First-principles data

scandium nickel germanide (Sc5Ni4Ge6) in Immm, No. 71 was studied in r2SCAN, where its orbital-resolved DOS at EF for Sc 3d (eV⁻¹ per Sc atom) equals 0.45, its orbital-resolved DOS at EF for Ni 3d (eV⁻¹ per Ni atom) equals 0.27, its orbital-resolved DOS at EF for Ge 4s (eV⁻¹ per Ge atom) equals 0.007 and its orbital-resolved DOS at EF for Ge 4p (eV⁻¹ per Ge atom) equals 0.13.

Within r²SCAN+rVV10, Y6SbTe2Se3 in C2/m is found to have an orbital-resolved DOS at EF for Y 4d (eV⁻¹ per Y atom) of 0.65, an orbital-resolved DOS at EF for Sb 5s (eV⁻¹ per Sb atom) of 0.005, an orbital-resolved DOS at EF for Sb 5p (eV⁻¹ per Sb atom) of 0.10, an orbital-resolved DOS at EF for Te 5s (eV⁻¹ per Te atom) of 0.005, an orbital-resolved DOS at EF for Te 5p (eV⁻¹ per Te atom) of 0.077 and an orbital-resolved DOS at EF for Se 4p (eV⁻¹ per Se atom) of 0.045.

Within r2SCAN, intermetallic Hf8MnCo2 in C2/m, No. 12 is found to have an orbital-resolved DOS at EF for Hf 5d (eV⁻¹ per Hf atom) of 0.62, an orbital-resolved DOS at EF for Mn 3d (eV⁻¹ per Mn atom) of 0.49 and an orbital-resolved DOS at EF for Co 3d (eV⁻¹ per Co atom) of 0.57.

Within r2SCAN, intermetallic Ba2Au3In4Sn in P-4m2, No. 115 is found to have an orbital-resolved DOS at EF for Ba 5d (eV⁻¹ per Ba atom) of 0.61, an orbital-resolved DOS at EF for Au 5d (eV⁻¹ per Au atom) of 0.091, an orbital-resolved DOS at EF for In 5s (eV⁻¹ per In atom) of 0.073, an orbital-resolved DOS at EF for In 5p (eV⁻¹ per In atom) of 0.54, an orbital-resolved DOS at EF for Sn 5s (eV⁻¹ per Sn atom) of 0.074 and an orbital-resolved DOS at EF for Sn 5p (eV⁻¹ per Sn atom) of 0.36.

Within r2SCAN, intermetallic Sr2MgIn3 in Fmmm, No. 69 is found to have an orbital-resolved DOS at EF for Sr 4d (eV⁻¹ per Sr atom) of 0.38, an orbital-resolved DOS at EF for In 5s (eV⁻¹ per In atom) of 0.020 and an orbital-resolved DOS at EF for In 5p (eV⁻¹ per In atom) of 0.33.

La3Co2Sn4 in C2/m was studied in r2SCAN, where its orbital-resolved DOS at EF for La 5d (eV⁻¹ per La atom) equals 0.64, its orbital-resolved DOS at EF for La 4f (eV⁻¹ per La atom) equals 0.069, its orbital-resolved DOS at EF for Co 3d (eV⁻¹ per Co atom) equals 0.62, its orbital-resolved DOS at EF for Sn 5s (eV⁻¹ per Sn atom) equals 0.016 and its orbital-resolved DOS at EF for Sn 5p (eV⁻¹ per Sn atom) equals 0.23.

yttrium manganese rhodium phosphide (Y2MnRh4P3) in P-4m2, No. 115 was studied in r2SCAN, where its orbital-resolved DOS at EF for Y 4d (eV⁻¹ per Y atom) equals 0.63, its orbital-resolved DOS at EF for Mn 3d (eV⁻¹ per Mn atom) equals 0.48, its orbital-resolved DOS at EF for Rh 4d (eV⁻¹ per Rh atom) equals 0.41 and its orbital-resolved DOS at EF for P 3p (eV⁻¹ per P atom) equals 0.23.

intermetallic Ta5NiRu6 in Immm, No. 71 was studied in r2SCAN, where its orbital-resolved DOS at EF for Ta 5d (eV⁻¹ per Ta atom) equals 0.48, its orbital-resolved DOS at EF for Ni 3d (eV⁻¹ per Ni atom) equals 0.52 and its orbital-resolved DOS at EF for Ru 4d (eV⁻¹ per Ru atom) equals 0.44.

Cu2Sb-type MnAlGe in P4/nmm was studied in r2SCAN, where its orbital-resolved DOS at EF for Mn 3d (eV⁻¹ per Mn atom) equals 0.60, its orbital-resolved DOS at EF for Al 3p (eV⁻¹ per Al atom) equals 0.10, its orbital-resolved DOS at EF for Ge 4s (eV⁻¹ per Ge atom) equals 0.020 and its orbital-resolved DOS at EF for Ge 4p (eV⁻¹ per Ge atom) equals 0.14.

intermetallic Y2MgNi4Sn3 in P-4m2, No. 115 was studied in r2SCAN, where its orbital-resolved DOS at EF for Y 4d (eV⁻¹ per Y atom) equals 0.85, its orbital-resolved DOS at EF for Ni 3d (eV⁻¹ per Ni atom) equals 0.62, its orbital-resolved DOS at EF for Sn 5s (eV⁻¹ per Sn atom) equals 0.035 and its orbital-resolved DOS at EF for Sn 5p (eV⁻¹ per Sn atom) equals 0.42.

Within r2SCAN, intermetallic BaMgAg2Au in Imm2, No. 44 is found to have an orbital-resolved DOS at EF for Ba 5d (eV⁻¹ per Ba atom) of 0.84, an orbital-resolved DOS at EF for Ag 4d (eV⁻¹ per Ag atom) of 0.037 and an orbital-resolved DOS at EF for Au 5d (eV⁻¹ per Au atom) of 0.056.

La2NiPd3As4 in P-4m2 was studied in r2SCAN, where its orbital-resolved DOS at EF for La 5d (eV⁻¹ per La atom) equals 0.31, its orbital-resolved DOS at EF for La 4f (eV⁻¹ per La atom) equals 0.075, its orbital-resolved DOS at EF for Ni 3d (eV⁻¹ per Ni atom) equals 0.66, its orbital-resolved DOS at EF for Pd 4d (eV⁻¹ per Pd atom) equals 0.20, its orbital-resolved DOS at EF for As 4s (eV⁻¹ per As atom) equals 0.023 and its orbital-resolved DOS at EF for As 4p (eV⁻¹ per As atom) equals 0.26.